Simulation summary

With RPBE, we obtain for a (0001)-oriented rhombohedral AlIn3 surface (space group R-3m) (remark: relaxed again to a volume 8% larger than its try's) an adsorption energy of N by RPBE of 1.87 eV.